First-principles data

intermetallic ScNiRh2 in P4/mmm; r²SCAN; magnetic moment 0.0 μB per atom
FeTi3Te6 in R-3; r²SCAN; N(EF) 0.37 per eV per atom
cubic GeTe (100)/tetragonal Cu2CdGeSe4 (001) interface; r2SCAN+rVV10; work of separation 0.55 J/m2; shortest nearest-neighbour distance across the interface 2.83 angstrom; interface dipole -0.28 eV
intermetallic YAgIn6 in Cmmm; r²SCAN; volume-normalized absorption cross section of a small nanosphere in water (400–700 nm) 9.9 μm²/μm³; volume-normalized absorption cross section of a small nanosphere in water (700–1350 nm) 2.2 μm²/μm³
TlBiCl4 (thallium bismuth chloride) in C2/c; r2SCAN+rVV10 shifted to the HSE06 gap; static refractive index n(0) 2.02; high-frequency dielectric constant 4.06; refractive index n (λ = 589 nm) 2.09; static electronic birefringence 0.110; Δn at 589 nm 0.125; Abbe number 18
intermetallic TiWCu2Rh2 in Imm2; GGA-PBEsol; lowest Γ-point phonon frequency excluding acoustic modes (imaginary reported as negative) -90.87 cm⁻¹
RaSi6N8 in Imm2; r²SCAN; CBM effective mass 1.20 mₑ
intermetallic Mg2Hg in P4/nmm; revTPSS; magnetic moment 0.0 μB per atom
YPt7Bi2P2 in I4/mmm; r²SCAN; color coordinate L* 82; CIE a* -1; color parameter b* 0.00; CIELAB chroma 1
Pd2Ag2Au7 in Immm; r²SCAN; electric field gradient Vzz at Pd 1.80 ×10²¹ V/m²; electric field gradient asymmetry η at the palladium nucleus 0.38; Pd quadrupolar coupling constant CQ (absolute value) 28.8 MHz; highest pure quadrupole resonance frequency of palladium 8.42 MHz; electric field gradient Vzz at Ag 1.86 ×10²¹ V/m²
intermetallic WAl5 in P6_322, Nb_{Al} (site 3 of 3), 1 out of 30; TM; D(E) averaged from about 0.4 eV below to about 0.4 eV above EF 0.263 states/eV per atom
Tutton salt Rb2Co(SeO4)2·6H2O; r2SCAN+U; shortest H–O bond length 0.98 angstrom; shortest Se–O bond length 1.64 angstrom; shortest Co–O bond length 2.05 angstrom; shortest Rb–O bond length 2.88 angstrom